{"formula": "film of cubic CaF2 (110) on tetragonal BiOCl (001), fit 2", "xc": "r2SCAN+rVV10 with HSE06 band edges", "valence band step from the substrate to the film [eV]": -0.734, "conduction band step from the substrate to the film [eV]": 5.40}
{"formula": "Rb2Cu2PaSe4", "sg": "C2/m", "xc": "r2SCAN+rVV10", "average electron effective mass [mₑ]": 1.90}
{"formula": "BaNb3O7N", "sg": "Cm", "xc": "hybrid DFT (HSE06)", "calculated band gap [eV]": 2.52}
{"formula": "MgNi5", "sg": "Cmmm", "xc": "MACE-MPA-0 (machine-learned potential)", "lowest ω_opt(Γ) (< 0 if imaginary) [cm⁻¹]": 135.5}
{"formula": "Sm3SbO3", "sg": "C2/m", "case": "at 300 K", "xc": "DFT (r2SCAN)", "median phonon group velocity (heat-carrying modes, κ_max direction) [km s⁻¹]": 1.6, "median lifetime of heat-carrying phonons along the direction of highest thermal conductivity [ps]": 8.3}
{"formula": "Mn5FeCo6", "sg": "Cmmm", "xc": "PBEsol+DMFT at 600 K with a fixed double counting", "magnetic-ion contribution to the states at the poorer edge of the DMFT gap (0 if there is no gap or a wide band sets it) [%]": 0.00}
{"formula": "ordered In1.5Al0.5O3", "sg": "P-6m2", "case": "N substituting for O (next to 4 In), 1 in 18", "xc": "DFT (r2SCAN)", "cell length a [Å]": 3.424, "c lattice constant [Å]": 12.10, "average distance from the dopant site to its 4 nearest neighbors [Å]": 2.244, "ΔV/V (per-atom volumes) [%]": 0.652}
{"formula": "Th6CoTl2", "sg": "P-62m", "xc": "DFT (r2SCAN)", "L* value": 87, "CIE a*": -1, "yellowness (b*)": 3, "C* (CIELAB color)": 3}
{"formula": "YNi2Zn3", "sg": "P6/mmm", "xc": "DFT (r2SCAN)", "compression modulus [GPa]": 119}
{"formula": "Li2AgBiBr6", "sg": "R3", "case": "on the lattice of Li2AgBiCl6", "xc": "DFT (PBEsol)", "lowest ω_opt(Γ) (< 0 if imaginary) [cm⁻¹]": 35.72, "ε∞ (isotropic average)": 5.650, "static refractive index n(0) averaged over directions": 2.377, "refractive index difference ne − no": -0.083}
{"formula": "AlAsO4(112) slab", "sg": "I-4", "case": "terminated by half a plane of O, with AlAs beneath, from the bulk band edges", "xc": "hybrid DFT (HSE06)", "E_vac − E_CBM [eV]": 4.94}
{"formula": "CdFeCl14", "sg": "P1", "xc": "r2SCAN+rVV10", "calculated band gap [eV]": 0.29}
{"formula": "SrGaO(BO3)", "sg": "Pccn", "xc": "DFT (r2SCAN)", "rms displacement of Sr along the a axis at 298 K [Å]": 0.087, "rms displacement of Sr along the b axis at 298 K [Å]": 0.096, "rms thermal displacement of Sr atoms parallel to c at 298 K [Å]": 0.096, "rms displacement of Ga along the a axis at 298 K [Å]": 0.088, "rms displacement of Ga along the b axis at 298 K [Å]": 0.095, "rms thermal displacement of Ga atoms parallel to c at 298 K [Å]": 0.071}
{"formula": "La2Pt4ZnGa3", "sg": "P-4m2", "case": "neutral Pt-on-Ga antisite (5-fold site), 30-atom cell", "xc": "DFT (PBEsol)", "density of states within about 0.4 eV of the Fermi energy [states/eV per atom]": 0.571}
{"formula": "film of rhombohedral KNdS2 (0001) on trigonal MgI2 (0001)", "xc": "r2SCAN+rVV10 with HSE06 band edges", "remark": "4f levels left out", "valence band step from the substrate to the film [eV]": 3.56, "conduction band step from the substrate to the film [eV]": 2.49}
{"formula": "Pd5GaTe", "sg": "P4/mmm", "xc": "DFT (r2SCAN)", "E_f [eV per atom]": -0.42}